DFT results

formula & space group & theory & result \\
\hline
tetragonal CsNi$_{3}$Sn$_{5}$ & P4mm & r2SCAN & volume of the unit cell 238.0 Å³; number of atoms in the cell 9; volume per atom 26.44 Å³ \\
Sc3SeS2 & Cmcm & r2SCAN-L & volume of the unit cell (24 atoms) 451.8 Å³; volume per atom 18.83 Å³ \\
Co3 Mo1 Ru3 Ta1 & P-4m2, no. 115 & r2SCAN & volume of the unit cell 103.7 Å³; number of atoms in the cell 8 \\
trigonal Ni$_{2}$Fe$_{10}$O$_{15}$(SeO$_{3}$)$_{2}$ & P321 & r2SCAN+U+rVV10 & volume of the unit cell (Z = 1) 380.8 Å³; volume per atom 10.88 Å³ \\